Calculated properties

the Bethe-Salpeter equation (on r2SCAN's bands) run on Pb3(BO3)2 [C2/m, no. 12] finished: Eb^BSE (lowest singlet exciton) = 0.386 eV, energy offset ΔE of the lowest optically bright exciton from the lowest singlet state = 0.000 meV, energy of the first non-dark singlet exciton relative to the lowest singlet = 0.000 meV, total oscillator strength of the lowest bright exciton = 1.00 per nm³, polarization-maximized oscillator strength of the lowest bright excitonic transition = 3.0 per nm³